DFT results

r2SCAN+U, scaled to measurement gives double perovskite WCa3O6 a Mn²⁺ luminescence energy from r2SCAN+U of 1.78 eV. r2SCAN+U, scaled to measurement predicts that Zn5OS4 (I-4) has a Mn²⁺ luminescence energy from r2SCAN+U of 2.64 eV.